First-principles data

tetragonal MgIn$_{12}$Sn$_3$ (P4/mmm) was studied in DFT (r2SCAN), where its total DOS at the Fermi energy calculated with SOC equals 0.44 per eV per atom. Within DFT (r2SCAN), orthorhombic Y$_2$NiIrSi$_4$ (Amm2) is found to have a total DOS at the Fermi energy calculated with SOC of 0.38 per eV per atom and a cohesive energy with SOC of 5.64 eV/atom. Within DFT (r2SCAN), tetragonal Sr$_2$MnPt$_3$Si$_4$ (P-4m2) is found to have a total DOS at the Fermi energy calculated with SOC of 0.40 per eV per atom. Ba5Al5Bi (P-6m2) was studied in DFT (r2SCAN), where its total DOS at the Fermi energy calculated with SOC equals 0.20 per eV per atom. La4PtAg3 (Pmm2) was studied in DFT (r2SCAN), where its total DOS at the Fermi energy calculated with SOC equals 0.86 per eV per atom. WIr2 (Pnma) was studied in DFT (r2SCAN), where its total DOS at the Fermi energy calculated with SOC equals 0.21 per eV per atom and its cohesive energy with SOC equals 7.15 eV/atom. Within DFT (r2SCAN), orthorhombic Cu$_6$AuGe$_2$ (Immm) is found to have a total DOS at the Fermi energy calculated with SOC of 0.25 per eV per atom. Within r²SCAN+rVV10, orthorhombic FeTaTe$_5$ (Cmcm) is found to have a total DOS at the Fermi energy calculated with SOC of 0.37 per eV per atom. tetragonal FeNi$_3$Pt$_{12}$ (P4/mmm) was studied in DFT (r2SCAN), where its total DOS at the Fermi energy calculated with SOC equals 1.25 per eV per atom and its cohesive energy with SOC equals 5.13 eV/atom. Within DFT (r2SCAN), trigonal NiPd$_2$Sb$_6$ (P-31m) is found to have a total DOS at the Fermi energy calculated with SOC of 0.36 per eV per atom. Within DFT (r2SCAN), TaRhIr (P63/mmc) is found to have a total DOS at the Fermi energy calculated with SOC of 0.62 per eV per atom and a cohesive energy with SOC of 6.99 eV/atom. Within DFT (r2SCAN), hexagonal Sc$_3$MnAl$_3$Sn$_2$ (P-62m) is found to have a total DOS at the Fermi energy calculated with SOC of 0.52 per eV per atom.